Computed values

Calculations on amorphous Al57Hf43 oxynitride with 50% N with r2SCAN+rVV10 (remark: a learned potential made the glass) yield a density (d) of 6.621 g/cc, a Young's modulus E of 178.257 GPa, an average cation coordination of 4.889, an average distance between bonded atoms of 1.996 Å and a ΔE_form of -2.417 eV atom⁻¹.
Calculations on Eu on the Mg site in chalcopyrite MgGeSb2 (under the most favorable growth conditions for the defect) with r2SCAN+rVV10 with HSE06 band edges yield a defect formation energy at the valence band maximum (q = -3) of 5.57 eV.
With r2SCAN+rVV10 with HSE06 band edges, we obtain for P4/nmm LaCuOSe(101) on P4/mmm Ca3BN3(110) a ΔE_v (film relative to the substrate) of -0.19 eV and a ΔE_c (film relative to the substrate) of 1.15 eV.
With r²SCAN, we obtain for LaMgIrGe2 in I-4m2 a density of states at the Fermi level with spin-orbit coupling of 0.43 per eV per atom.
With r²SCAN, we obtain for interstitial H next to Al on the Mg site in MgO a transition level ε(2+/0) measured from the VBM of 3.51 eV.
With r2SCAN+rVV10 with HSE06 band edges, we obtain for interstitial Te in HgCdTe2 in P3m1 a ZPL (h⁺ capture at q = 0) of 0.33 eV, a Franck–Condon relaxation energy on hole trapping by the 0 charge state of 0.26 eV, an average phonon energy for hole capture in charge state 0 of 8 meV, a lower bound on the Huang–Rhys factor S for hole capture in charge state 0 of 30.4 and a classical barrier ΔE_b for non-radiative hole capture in the 0 charge state of 0.01 eV.
Calculations on TaRh2Al in I4/mmm with HSE06 (remark: doubtful: it includes the strain energy of another functional's geometry) yield an E_f of -1.0 eV atom⁻¹.
With r²SCAN, we obtain for LaCo2BP in I4mm a per-atom electron population of the occupied La(5d) states of 2.2, an E_F-referenced center of mass of the occupied La 5d partial DOS of -3.04 eV, a per-atom electron population of the occupied La(4f) states of 0.2, an E_F-referenced center of mass of the occupied La 4f partial DOS of -2.05 eV, a per-atom electron population of the occupied Co(3d) states of 7.9 and an E_F-referenced center of mass of the occupied Co 3d partial DOS of -2.42 eV.
With r2SCAN with HSE06 band edges, we obtain for Si on the N site in 3C-AlN (remark: further charges may be stable) a ZPL (h⁺ capture at q = -1) of 3.25 eV.
Calculations on P42/nmc Nb4O5(101) on P-6m2 InSe(0001) with r2SCAN+rVV10 with HSE06 band edges (remark: this method failed a lab check: a barrier's change between two metals on one substrate) yield a Schottky barrier to the conduction band of 0.32 eV and a Schottky barrier to the valence band of 0.78 eV.
With rVV10, we obtain for ordered W0.25Mo0.75S1.5Te0.5 in P3m1 (+1.2% equibiaxial strain in (0001)) a lowest zone-centre optic mode frequency (negative when imaginary) of 16.41 cm-1.
Calculations on CH2CoO3 in R-3 with HSE06 yield a max. abs. magnetic moment per Co atom (within atomic spheres) of 2.62 μB.